DFT results

When CdSnPb₂Te₄ (space group R3̄m) is calculated with PBEsol, the cell volume (hexagonal axes, Z = 3) is 747.0 Å³.

When WNbTa₂Ge₂Si₆ (space group I4mm) is calculated with r2SCAN, the conventional cell volume (Z = 2) is 351.7 Å³.

We ran r²SCAN+rVV10 on Mg₅NdSb₄ (space group P3̄m1) and found that its unit cell volume (Z = 1) is 269.9 Å³.

We ran PBE on HfBa₂O₄ (space group I4/mmm) and found that its conventional cell volume (Z = 2) is 239.3 Å³.

We ran GFN1-xTB (tight binding) on SiGe (space group P3̄m1) and found that its unit cell volume is 185.5 Å³, its number of formula units Z is 4 and its volume per atom is 23.18 Å³.

We ran PBEsol on NbB2 (space group P63/mmc) and found that its unit-cell volume is 116.6 Å³ and its number of atoms in the cell is 12.

When AlPd₂Sc₄ (space group R3̄m) is calculated with r2SCAN, the unit cell volume (hexagonal axes) is 419.6 Å³, the number of atoms in the cell is 21 and the volume per atom is 19.98 Å³.

We ran SOGGA on Mn2NiIn3 (space group P4/mmm) and found that its unit cell volume is 95.12 Å³, its number of formula units Z is 1 and its volume per atom is 15.85 Å³.

We ran EAM (force field) on FeCoPdCu (space group Pmmm) (remark: doubtful: it relaxed to a cell whose proportions differ from the given one's by over 8%) and found that its volume of the conventional unit cell is 50.11 Å³, its number of formula units Z is 1 and its volume per atom is 12.53 Å³.

When anatase titanium(IV) oxide is calculated with PET-OMAD-S (machine-learned potential), the unit cell volume is 135.6 Å³, the number of atoms in the cell is 12 and the volume per atom is 11.30 Å³.

When Zn₆CdS₇ (space group R3m) is calculated with Stillinger-Weber (force field), the cell volume V (hexagonal axes, Z = 3) is 858.9 Å³.

We ran PBEsol on Sr2ZrAlO6 (space group Fm-3m) and found that its unit-cell volume (40 atoms) is 494.1 Å³ and its volume per atom is 12.35 Å³.